First-principles data

crystal  space group  functional  result
ordered Ge$_{0.5}$Si$_{0.5}$O$_{2}$  P2$_{1}$  MACE-MPA-0 (machine-learned potential)  conventional cell volume 190.4 Å³; number of atoms in the cell 12
HfRuFeGe  F-43m  vdW-DF2  conventional cell volume 247.8 Å³; number of atoms in the cell 16
Ti$_{2}$MoAl$_{5}$  Pmmm  DFT-r2SCAN  conventional cell volume (8 atoms) 124.0 Å³
Ag$_{2}$HgSe$_{4}$  I4$_{1}$/a  optB88-vdW  conventional cell volume 684.3 Å³; number of formula units Z 4
TaNiAgAl  F$\bar{4}$3m  DFT (LDA)  conventional cell volume 227.7 Å³; number of formula units Z 4
CrSiTe$_{3}$  R$\bar{3}$  rVV10  conventional cell volume (hexagonal axes) 851.9 Å³; number of formula units Z 6
MgIr$_{2}$Ga  P4/mmm  DFT-PBEsol  conventional cell volume 55.81 Å³; number of formula units Z 1; volume per atom 13.95 Å³
hexagonal B1 Mn3 Sn1 Y1  P6/mmm, no. 191  DFT-r2SCAN  conventional cell volume (12 atoms) 187.8 Å³